Cd2Mg5ZnTe8 [Amm2, #38] | GGA-PBEsol | volume of the unit cell: 1052 Å³ | number of atoms in the cell: 32
ZnSnO2 [Imma, #74] | GGA-PBE | cell volume (Z = 4): 299.7 Å³
TmNi9Si2 [I4_1/amd, #141] | GGA-PBE | conventional cell volume (Z = 4): 580.3 Å³
BaSrGdNbO6 [P2_1, #4] | r2SCAN+rVV10 | volume of the unit cell: 294.6 Å³ | number of formula units Z: 2
MgCdSe2 [P3m1, #156] | GGA-PBEsol | cell volume: 108.8 Å³ | number of formula units Z: 1
Be4Te3Se [P-43m, #215] | revTPSS | cell volume: 169.1 Å³ | number of formula units Z: 1
MoGeSi [P4/nmm, #129] | PET-OMat-S (machine-learned potential) | unit-cell volume (Z = 2): 86.93 Å³
Pd2Sn2Te7Se [P1, #1] | GGA-PBEsol | unit cell volume (12 atoms): 334.8 Å³
MnP2O6 (manganese(II) metaphosphate) [P-31m, #162] | GGA-PBEsol | unit cell volume (9 atoms): 82.40 Å³
Pd5HgP [P4/mmm, #123] | r²SCAN | unit-cell volume: 109.6 Å³ | number of formula units Z: 1
TaWCN [R3m] | SevenNet-0 (machine-learned potential) | unit-cell volume (hexagonal axes, Z = 3): 132.3 Å³
ordered ZnS0.5Te0.5 [P3m1, #156] | PET-OMAD-S (machine-learned potential) | unit cell volume: 93.99 Å³ | number of atoms in the cell: 4 | volume per atom: 23.50 Å³
La5AlSe4 [I4/m, #87] | r2SCAN+rVV10 | volume of the unit cell: 582.8 Å³ | number of atoms in the cell: 20
CsOsF6 (caesium hexafluoroosmate(V)) [R-3m, #166] | GGA-PBEsol | unit cell volume (hexagonal axes): 443.8 Å³ | number of formula units Z: 3 | volume per atom: 18.49 Å³
ordered W0.5Mo0.5S2 [Cm, #8] | rev-vdW-DF2 | volume of the unit cell (12 atoms): 214.7 Å³
GaInN2 [R-3m] | GFN1-xTB (tight binding) | unit cell volume (hexagonal axes): 150.8 Å³ | number of formula units Z: 3